First-principles data

Q: What does DFT (r2SCAN) give for Zn2SnTe4 (I-42m)?
A: The density is 5.554 g/cm³, the mean distance to the nearest neighbour is 2.677 Å, the lattice constant a is 6.121 Å, the lattice constant c is 12.13 Å and the mean distance from the Sn site to its 4 nearest neighbours is 2.785 Å.

Task: estimate the hybrid DFT (HSE06) result for NaAg5F8 (C2).
Answer: sizes of the largest moments within atomic spheres (Ag) 0.58 μB and sizes of the largest moments within atomic spheres (F) 0.10 μB